Computed values

r2SCAN+rVV10 run on aluminum thiophosphate (#112) finished: magnetic moment = 0.00 μB/formula unit
r2SCAN+D4 run on Bi5Te4I (#160) finished: magnetic moment per formula unit = 0.00 μB
r²SCAN run on AlY3N4 (#26) finished: total magnetic moment per formula unit = 0.00 Bohr magnetons
rSCAN run on PtFeSe (#164) (remark: another spin order may be lower) finished: total magnetic moment = 2.86 μB/formula unit
AM05 run on lacunar spinel Nb4GaS8 finished: net moment per formula unit = 0.00 μB
r2SCAN+rVV10 run on TiNdTe3 (#12) (remark: 4f moments left out; the magnetic order is undecided) finished: total spin moment = 0.00 μB per formula unit
r²SCAN run on LuSr2SbO6 (#225) finished: net magnetic moment = 0.00 μB per formula unit
r2SCAN+rVV10 run on MnCl2·H2O (#62) (remark: the magnetic order is undecided) finished: net moment = 0.00 μB/formula unit
r²SCAN run on Gd3RuO7 (Cmc21) finished: net moment per formula unit = 7.00 μB
r2SCANh run on WV7Ta7HfO40 (#8) finished: magnetic moment per formula unit = 0.00 μB
GGA-PBE run on rutile-type ruthenium(IV) oxide finished: magnetic moment = 0.00 μB per formula unit
r²SCAN run on Al8CoY2 (#123) finished: magnetic moment = 0.00 μB per formula unit